Computed values

compound & symmetry & functional & shortest Au–Se bond length [Å] & shortest Pd–Se bond length [Å] \\
\hline
PdAuSe2 & R-3m & DFT (r2SCAN) & 2.41 & 2.55 \\